Simulation summary

formula, space group, case, functional, result
Ca2GeTeO7, Imma, carriers: both, "HSE06 with spin-orbit coupling where it matters, at 300 K", density-of-states mass of the electrons in HSE06 0.35 mₑ; density-of-states mass of the holes in HSE06 3.33 mₑ
In3CuSe5, P1, -, "HSE06 with spin-orbit coupling where it matters, at 300 K", density-of-states mass of the electrons in HSE06 0.13 mₑ
SrAu2SiSe4, C2221, carriers: electrons, "HSE06 with spin-orbit coupling where it matters, at 300 K", density-of-states mass of the electrons in HSE06 0.30 mₑ